Formula, Space group, Theory, Eu local moment (Dy 4f moments not included) [Bohr magnetons], Nb local moment (Dy 4f moments not included) [Bohr magnetons]
tetragonal NbDyEu₂O₆, No. 87, r2SCAN, 6.73, 0.07